Computed values

Q: What does PBE0 give for the lanthanum–oxygen complex (La_Al–O_i) in α-Al2O3 (R-3c)?
A: The transition level above valence band (+2/+1) is 0.82 eV, the transition level above valence band (+1/0) is 1.79 eV and the transition level above valence band (0/-2) is 4.66 eV.

Q: What does HSE give for a germanium-site vacancy (V_Ge) in GeSe2 (Fdd2) (remark: further charges may be stable; From another starting structure this defect rearranged the whole cell, so a lower form exists, its energies are upper limits, and its levels may be wrong)?
A: The transition level above valence band (+2/0) is 0.50 eV, the transition level below conduction band (+2/0) is 1.99 eV, the transition level above valence band (0/-2) is 2.18 eV and the transition level below conduction band (0/-2) is 0.30 eV.

Task: estimate the HSE result for nitrogen incorporated on the selenium sublattice (N_Se) in Be2SSe (I-42d).
Answer: transition level above valence band (0/-1) 0.14 eV and transition level below conduction band (0/-1) 3.56 eV

Task: estimate the HSE result for lithium incorporated on the mercury sublattice (Li_Hg) in BeHgS2 (I-42d).
Answer: transition level above valence band (+1/-1) 0.49 eV and transition level below conduction band (+1/-1) 2.00 eV

Q: What does r2SCAN with HSE06 band edges give for nitrogen incorporated on the oxygen sublattice (N_O) in Al2Ca4O11Si2 (C2) (site 4c at 0.02 0.79 0.75)?
A: The transition level above valence band (+1/0) is 0.90 eV, the transition level below conduction band (+1/0) is 5.67 eV, the transition level above valence band (0/-1) is 1.81 eV and the transition level below conduction band (0/-1) is 4.76 eV.

Task: estimate the HSE result for the barium–fluorine complex (Ba_Hf–F_O) in baddeleyite-type HfO2.
Answer: transition level above valence band (-1/-3) 5.60 eV and transition level below conduction band (-1/-3) 0.08 eV

Q: What does HSE give for S vacancy in ZnAlAsS (R3m) (remark: further charges may be stable)?
A: The transition level above valence band (+2/0) is 0.80 eV, the transition level below conduction band (+2/0) is 1.47 eV, the transition level above valence band (0/-2) is 1.93 eV and the transition level below conduction band (0/-2) is 0.34 eV.

Q: What does HSE give for carbon incorporated on the oxygen site (C_O) in melt-quenched amorphous O-Ti (33.3 at.% Ti, balance O) (mean over sites) (remark: this method failed its lab check; a learned potential made the glass; the carrier often lies away from the defect)?
A: The transition level above valence band (0/-1) is 3.74 eV, the transition level below conduction band (0/-1) is 0.50 eV, the transition level above valence band (-1/-2) is 3.24 eV and the transition level below conduction band (-1/-2) is 1.00 eV.

Q: What does HSE give for lithium incorporated on the calcium sublattice (Li_Ca) in CaCu2O4 (I4_1/a) (remark: further charges may be stable)?
A: The transition level above valence band (+1/-1) is 0.72 eV and the transition level below conduction band (+1/-1) is 1.55 eV.

Q: What does HSE give for sulfur incorporated on the oxygen sublattice (S_O) in beta-O2Te (Pbca) (site 8c at 0.21 0.08 0.67) (remark: further charges may be stable)?
A: The transition level above valence band (+4/+2) is 0.90 eV, the transition level below conduction band (+4/+2) is 2.40 eV, the transition level above valence band (+2/0) is 0.90 eV and the transition level below conduction band (+2/0) is 2.39 eV.

Q: What does PBE0 give for yttrium incorporated on the aluminum sublattice (Y_Al) in w-AlN?
A: The transition level above valence band (+1/0) is 0.48 eV.

Task: estimate the HSE result for the nitrogen–vacancy complex (N_Se–V_W) in 2H-Se2W.
Answer: transition level above valence band (-1/-2) 0.83 eV, transition level below conduction band (-1/-2) 0.61 eV, transition level above valence band (-2/-3) 1.24 eV and transition level below conduction band (-2/-3) 0.21 eV